Compound	Symmetry	Theory	Result
Cu₂Pt₈Pd	C2/m, monoclinic	r2SCAN	Cu quadrupolar coupling constant CQ (absolute value) 4.94 MHz; max. NQR freq. (Cu) 2.49 MHz
La₂GeS₅	Pbam, orthorhombic	r2SCAN	Ge quadrupolar coupling constant CQ (absolute value) 18.8 MHz; max. NQR freq. (Ge) 3.09 MHz
La₈As₃Te₄S	R3̄m, rhombohedral	r²SCAN+rVV10	S quadrupolar coupling constant CQ (absolute value) 0.449 MHz; max. NQR freq. (S) 0.224 MHz
VRuRhPt	Pmmm	r2SCAN	Ru quadrupolar coupling constant CQ (absolute value) 41.3 MHz; max. NQR freq. (Ru) 12.3 MHz; Rh-site Vzz 1.76 ×10²¹ V/m²; asymmetry parameter of the electric field gradient at Rh 0.97
RhRbIO₆	P312, trigonal	r2SCAN	O quadrupolar coupling constant CQ (absolute value) 8.33 MHz; max. NQR freq. (O) 2.22 MHz
In₂Ag₄Ca	R3̄m, rhombohedral	r2SCAN	In quadrupolar coupling constant CQ (absolute value) 116 MHz; max. NQR freq. (In) 19.4 MHz
Hf6MnIn2	P-62m	r2SCAN	In quadrupolar coupling constant CQ (absolute value) 321 MHz; max. NQR freq. (In) 53.6 MHz
HfMnAu6	C2/m	r2SCAN	Mn quadrupolar coupling constant CQ (absolute value) 4.11 MHz; max. NQR freq. (Mn) 1.23 MHz
TiCoFrOF₅	Imma, orthorhombic	r²SCAN+U	O quadrupolar coupling constant CQ (absolute value) 0.086 MHz; max. NQR freq. (O) 0.025 MHz
Nb₂CrMg₂O₈	C2/c, monoclinic	r²SCAN+U	Cr quadrupolar coupling constant CQ (absolute value) 24.7 MHz; max. NQR freq. (Cr) 12.3 MHz; Nb-site Vzz 6.89 ×10²¹ V/m²; asymmetry parameter of the electric field gradient at Nb 0.26; Nb quadrupolar coupling constant CQ (absolute value) 53.3 MHz; max. NQR freq. (Nb) 8.84 MHz
Al₃CuHf₂	P6₃/mmc, hexagonal	r2SCAN	Cu quadrupolar coupling constant CQ (absolute value) 15.5 MHz; max. NQR freq. (Cu) 7.77 MHz; Al-site Vzz 0.99 ×10²¹ V/m²; asymmetry parameter of the electric field gradient at Al 0.34; Al quadrupolar coupling constant CQ (absolute value) 3.50 MHz; max. NQR freq. (Al) 1.03 MHz
Ba₆SrZrB₆O₁₈	R3̄, rhombohedral	r2SCAN	Sr quadrupolar coupling constant CQ (absolute value) 25.9 MHz; max. NQR freq. (Sr) 4.31 MHz; Zr-site Vzz 1.90 ×10²¹ V/m²; asymmetry parameter of the electric field gradient at Zr 0.00; Zr quadrupolar coupling constant CQ (absolute value) 8.09 MHz; max. NQR freq. (Zr) 2.43 MHz
RuTlNaCl₆	C2, monoclinic	r²SCAN+rVV10	Ru quadrupolar coupling constant CQ (absolute value) 217 MHz; max. NQR freq. (Ru) 63.6 MHz
ScBaSe₂	R3̄m, rhombohedral	r²SCAN+rVV10	Sc quadrupolar coupling constant CQ (absolute value) 0.466 MHz; max. NQR freq. (Sc) 0.100 MHz; Se-site Vzz -1.62 ×10²¹ V/m²; asymmetry parameter of the electric field gradient at Se 0.00
HfMnSr₂O₆	P4/mmm, tetragonal	r²SCAN+U	Mn quadrupolar coupling constant CQ (absolute value) 85.1 MHz; max. NQR freq. (Mn) 25.5 MHz; Hf-site Vzz 33.7 ×10²¹ V/m²; asymmetry parameter of the electric field gradient at Hf 0.00; Hf quadrupolar coupling constant CQ (absolute value) 2749 MHz; max. NQR freq. (Hf) 589 MHz
InZnLaTe₃	P2₁/m, monoclinic	r²SCAN+rVV10	Zn quadrupolar coupling constant CQ (absolute value) 1.63 MHz; max. NQR freq. (Zn) 0.447 MHz; In-site Vzz 2.94 ×10²¹ V/m²; asymmetry parameter of the electric field gradient at In 0.13; In quadrupolar coupling constant CQ (absolute value) 54.9 MHz; max. NQR freq. (In) 9.14 MHz